When AuRuLa₂N (P4/mmm) is calculated with r²SCAN, the ε″ (interband, 0.5 eV) is 57, the ε″ (interband, 0.75 eV) is 23, the ε″ (interband, 1 eV) is 21, the ε″ (interband, 1.25 eV) is 23, the ε″ (interband, 1.5 eV) is 24 and the ε″ (interband, 2 eV) is 18.

When AgHP2O6 (C2/c) is calculated with r²SCAN+rVV10, the energy above the ground-state hull is 21 meV atom⁻¹, the atomization energy per atom is 4.77 eV/atom and the crystal density is 3.81 g/cm³.